DFT results

formula	space group	case	theory	optical gap (lowest bright exciton) [eV]
RuO4	C2/c	-3% biaxial strain in the (100) plane, other dimensions held	G0W0+BSE	3.726